Computed values

* rutile HfO2: HSE06 volume of the conventional unit cell 75.48 Å³, number of formula units Z 2, volume per atom 12.58 Å³